With G0W0@r2SCAN, we obtain for Hg3ZnS4 [P-43m] a least direct gap by G0W0 from r2SCAN of 0.93 eV and an excess of the least direct gap over the band gap by G0W0 from r2SCAN of 0.00 eV.
Calculations on Cs3Li2Al3TiF18 [R3m] (start: r²SCAN) with G0W0@r2SCAN yield a least direct gap by G0W0 from r2SCAN of 9.98 eV and an excess of the least direct gap over the band gap by G0W0 from r2SCAN of 0.00 eV.